Calculations on Na₂NpPuS₄ in P2/m with DFT (r2SCAN) yield a net spin moment of 1.12 μB/atom.
Calculations on Sr3TiTaO7 in Imm2 with r²SCAN+U yield a net spin moment of 0.06 μB/atom.
Calculations on LiZnGa in Pnma with DFT (r2SCAN) yield a net spin moment of 0.00 μB/atom.
Calculations on CaMgV₄O₁₀ in Amm2 with DFT (PBEsol) yield a net spin moment of 0.25 μB/atom.
With DFT (r2SCAN), we obtain for CrO(SeO₄) in P-1 a net spin moment of 0.00 μB/atom.
Calculations on YSi2 in P6/mmm with r²SCAN+rVV10 yield a net spin moment of 0.00 μB/atom.
With r²SCAN+rVV10, we obtain for Au2RuCl6 in C2/c a net spin moment of 0.21 μB/atom.
Calculations on NiRhPt₆ in P4/mmm with DFT (r2SCAN) yield a net spin moment of 0.51 μB/atom.
Calculations on M-type hexaferrite LaFe₁₂O₁₉ with r²SCAN+U yield a net spin moment of 0.59 μB/atom.
With DFT (r2SCAN), we obtain for K₂Cr₃S₆ in C2/m a net spin moment of 0.73 μB/atom.
Calculations on the (1 1 0) surface of FeCo₂Al₃ in P4/mmm (t_film = 4.0 Å) with DFT (r2SCAN) yield a net spin moment of 0.83 μB/atom.
With DFT (r2SCAN), we obtain for CaGa₃(BO₃)₄ in R32 a net spin moment of 0.05 μB/atom.
Calculations on Nb₃Te₂ in I4/mmm with DFT (r2SCAN) yield a net spin moment of 0.00 μB/atom.
With DFT (r2SCAN), we obtain for LiAu₃Cd in C2/c a net spin moment of 0.00 μB/atom.
Calculations on LiGaAs₄ in F222 with r²SCAN+rVV10 yield a net spin moment of 0.00 μB/atom.
With r²SCAN+rVV10, we obtain for Al₂SnO₄ in Ama2 a net spin moment of 0.00 μB/atom.
Calculations on EuMg₅ in Cmmm with hybrid DFT (HSE06) (remark: not the ground state) yield a net spin moment of 1.21 μB/atom.
With DFT (r2SCAN), we obtain for BaNiIr2 in R3m a net spin moment of 0.00 μB/atom.
With r²SCAN0, we obtain for Sr24Hf5SnO36 in P-3 a net spin moment of 0.00 μB/atom.
Calculations on nickel tantalate (NiTa₂O₆) in P321 with r²SCAN+U (remark: the magnetic order is undecided) yield a net spin moment of 0.07 μB/atom.
With DFT (PBEsol), we obtain for Y2Tc3Rh in P63/mmc a net spin moment of 0.00 μB/atom.
With DFT (r2SCAN), we obtain for HfAlB₄ in Pbam a net spin moment of 0.00 μB/atom.
With DFT (r2SCAN), we obtain for RbPuNbO₆ in C2 a net spin moment of 0.22 μB/atom.
With DFT (PBEsol), we obtain for La₄CoNi₃O₁₀ in P-1 a net spin moment of 0.21 μB/atom.